We ran revPBE+D3 on orthorhombic beryllium aluminate (#62) and found that its conventional cell volume is 229.0 Å³, its number of atoms in the cell is 28 and its volume per atom is 8.180 Å³.
When hexagonal lanthanum antimonide (#194) is calculated with BEEF-vdW, the unit-cell volume is 147.4 Å³ and the number of formula units Z is 2.
We ran r2SCAN on orthorhombic VCoB (#63) and found that its unit cell volume is 116.0 Å³ and its number of formula units Z is 4.
We ran HSE06 on tetragonal K2SrNb2O7 (#139) and found that its unit cell volume is 344.2 Å³ and its number of formula units Z is 2.
When cubic Au6BBi2 (#225) is calculated with HSE06, the volume of the conventional unit cell is 683.3 Å³, the number of formula units Z is 4 and the volume per atom is 18.98 Å³.
We ran PET-MAD-S 1.6+D3(BJ) (machine-learned potential) on cubic Sr2CuBi (#225) and found that its cell volume (16 atoms) is 489.4 Å³.
We ran r2SCAN on hexagonal TmMgIn (#189) and found that its cell volume V (9 atoms) is 220.5 Å³.
When orthorhombic Yb2BeSi3 (#69) is calculated with r2SCAN, the unit-cell volume is 862.6 Å³ and the number of formula units Z is 8.
We ran r2SCAN on Ni3N (P6322) and found that its unit cell volume (8 atoms) is 77.11 Å³.
We ran r2SCAN on monoclinic Cu4BeZnGe2Se6Te2 (#6) and found that its volume of the conventional unit cell is 357.5 Å³, its number of atoms in the cell is 16 and its volume per atom is 22.35 Å³.
When monoclinic Al8C2S7O (#8) is calculated with HSE06, the conventional cell volume (Z = 2) is 668.7 Å³ and the volume per atom is 18.57 Å³.
When Pb3SnTe3S (Cm) is calculated with PBEsol, the unit cell volume is 980.5 Å³, the number of atoms in the cell is 32 and the volume per atom is 30.64 Å³.
When cubic strontium aluminum niobate (#225) is calculated with PBEsol, the unit cell volume (40 atoms) is 468.4 Å³.
We ran r2SCAN on Na2PtBi (P63/mmc) and found that its cell volume V (8 atoms) is 201.8 Å³ and its volume per atom is 25.22 Å³.
We ran r2SCAN on cubic rubidium tetrathioarsenate (#217) and found that its cell volume (Z = 2) is 509.7 Å³.
When LiC2Se2 (C2/m) is calculated with r2SCAN, the conventional cell volume (20 atoms) is 424.5 Å³ and the volume per atom is 21.23 Å³.
We ran r2SCAN on rhombohedral Nb5CN4 (#166) and found that its unit cell volume (hexagonal axes, Z = 3) is 326.1 Å³ and its volume per atom is 10.87 Å³.
When purple gold (AuAl2) is calculated with PBE, the unit cell volume (12 atoms) is 222.3 Å³.
When cubic Ag3Sb (#221) is calculated with PET-OMat-S (machine-learned potential), the unit-cell volume (Z = 1) is 78.87 Å³.
We ran HSE06 on rhombohedral MnZnCr3AlSe8 (#160) and found that its volume of the conventional unit cell (hexagonal axes, Z = 3) is 899.4 Å³.
We ran r2SCAN+U on TlFe2OF5 (Immm) and found that its conventional cell volume (Z = 2) is 252.9 Å³.
We ran PBEsol on orthorhombic Sn3HfZr2O9 (#65) and found that its conventional cell volume is 423.5 Å³, its number of atoms in the cell is 30 and its volume per atom is 14.12 Å³.
We ran PET-OMAD-S (machine-learned potential) on monoclinic Hf2SiGe3 (#5) and found that its conventional cell volume is 202.8 Å³, its number of formula units Z is 2 and its volume per atom is 16.90 Å³.
We ran PET-MAD-S 1.6+D3(BJ) (machine-learned potential) on triclinic ZrTeSe2S2 (#2) and found that its unit cell volume is 303.2 Å³ and its number of formula units Z is 2.
When rhombohedral Sr4Pd2Au (#166) is calculated with PET-OMAD-S (machine-learned potential), the conventional cell volume (hexagonal axes) is 608.2 Å³, the number of formula units Z is 3 and the volume per atom is 28.96 Å³.
When willemite-II silicon nitride is calculated with PET-MAD-S 1.6 (machine-learned potential), the cell volume V is 267.7 Å³, the number of formula units Z is 4 and the volume per atom is 9.562 Å³.
When trigonal HfNb2CN2 (#156) is calculated with PBEsol, the volume of the unit cell (6 atoms) is 65.91 Å³.
When Mg2SiO4 (Fd-3m) is calculated with LDA, the cell volume V (Z = 8) is 510.7 Å³.
When ScFe3B2 (P6/mmm) is calculated with r2SCAN, the cell volume V (6 atoms) is 64.14 Å³ and the volume per atom is 10.69 Å³.
When rhombohedral YScSe2 (#160) is calculated with r2SCAN+SOC, the cell volume V (hexagonal axes) is 267.5 Å³ and the number of atoms in the cell is 12.
We ran r2SCAN+SOC on orthorhombic Ag7Ga (#69) and found that its unit cell volume (Z = 4) is 546.0 Å³.
When cubic NbFe4Pd (#216) is calculated with r2SCAN, the cell volume is 317.3 Å³, the number of formula units Z is 4 and the volume per atom is 13.22 Å³.